Computed values

* FrLiZnSe2 [I-4m2, no. 119]: r2SCAN+rVV10 shifted to the HSE06 gap refractive index at long wavelengths 2.24, electronic permittivity 5.00, refractive index at 589 nm 2.35, birefringence at long wavelengths 0.047, birefringence at 589 nm 0.060, Abbe number 12
* Nb3V8Sn [P3m1, no. 156]: r²SCAN states at the Fermi level per eV per atom of its element (Nb 4d) 0.56, states at the Fermi level per eV per atom of its element (V 3d) 0.88, states at the Fermi level per eV per atom of its element (Sn 5s) 0.013, states at the Fermi level per eV per atom of its element (Sn 5p) 0.14